Calculated properties

formula  symmetry  functional  constant-pressure heat capacity C$_p$ at room temperature computed with the r2SCAN functional [J/(mol K)]
ZrGeO$_4$  I4$_1$/a, no. 88  r²SCAN, quasi-harmonic to first order, at constant pressure, with the electrons' part, if any  108.0
Mg$_3$MoO$_6$  R3, no. 146  r²SCAN, quasi-harmonic to first order, at constant pressure, with the electrons' part, if any  187